Calculated properties

With hybrid DFT (HSE06), we obtain for As2Ba2MnO8 (P-1, #2) a maximum absolute local magnetic moment on Mn (atomic-sphere integration) of 4.18 Bohr magnetons.

Calculations on PbMo6S8 (R-3) with hybrid DFT (HSE06) yield a maximum absolute local magnetic moment on Mo (atomic-sphere integration) of 0.17 Bohr magnetons.